Calculated properties

Compound	Symmetry	Method	Result
Ba2AlSnP	P21/m	r2SCAN meta-GGA	conventional cell volume 354.0 Å³; number of formula units Z 2
tetragonal Rb2Ag2F5	P4/mmm	r2SCAN meta-GGA	conventional cell volume (Z = 1) 167.7 Å³; volume per atom 18.63 Å³
trigonal NiIn2S4	P-3m1	r2SCAN meta-GGA	conventional cell volume (7 atoms) 161.0 Å³
rhombohedral Ga2Al3PN4	R3m	HSE06 hybrid DFT	conventional cell volume (hexagonal axes) 372.7 Å³; number of atoms in the cell 30; volume per atom 12.42 Å³